Calculated properties

When the TiN(100) [Fm-3m]/BaHfN2(001) [P4/nmm] interface is calculated with r2SCAN+rVV10, the shortest distance across is 2.05 Å and the interface dipole is 2.74 eV.